Ca2TiNbO6 [P21/m]
functional: r2SCAN meta-GGA
nearest neighbours (Ti–O): 1.99 Å
nearest neighbours (Nb–O): 2.00 Å
nearest neighbours (Ca–O): 2.35 Å

GeS2 [Ibam]
functional: r2SCAN+rVV10
elastic constant (C11): 13.1 GPa
elastic constant (C12): 10.6 GPa
elastic constant (C13): -0.5 GPa
elastic constant (C22): 14.4 GPa
elastic constant (C23): 5.6 GPa
elastic constant (C33): 140 GPa

K2InBiI5Br [P1]
functional: PET-OMat-S (machine-learned potential)
formation energy: -1.05 eV per atom

argutite (GeO2), complex of a Sb substitutional on Ge and an O-site vacancy
functional: PBE0
transition level above valence band (+3/+1): 1.61 eV

ordered CdSi0.25Ge0.75N2 [P-4]
functional: PET-OMAD-S (machine-learned potential)
volume: 12.7 Å³ per atom

Ti2CuIn [P4/mmm]
functional: r2SCAN meta-GGA
magnetic moment: 0.57 μB per atom

Pd2AuZn3 [P4/mmm], under an applied pressure of 2.5 GPa
functional: HISS
lowest optical phonon at the zone centre (negative if imaginary): 65.47 cm⁻¹

Pd5Cu2Zn2 [Cm]
functional: r2SCAN meta-GGA
states at the Fermi level: 0.30 per eV per atom

PrNiO3 perovskite [Pnma]
functional: HSE06 hybrid DFT
remark: 4f levels left out
theoretical gap of one spin: 3.86 eV

Au4Cu5Zn, (100) film, slab thickness of about 13 Å, surface indexed in the ordered cell
functional: GGA-PBEsol
lattice constant a: 3.869 Å
lattice constant b: 5.358 Å
mean distance to the nearest neighbour: 2.582 Å
height between the outermost atoms: 11.90 Å

half-Heusler HfCoBi [F-43m]
functional: GGA-PBEsol
formation energy: -0.42 eV per atom

Cu2Mn3Sn(PO4)6 [P1]
functional: r2SCAN+U
energy above hull: 58 meV/atom
density: 3.76 g/cm³
formation energy with spin-orbit coupling: -2.107 eV/atom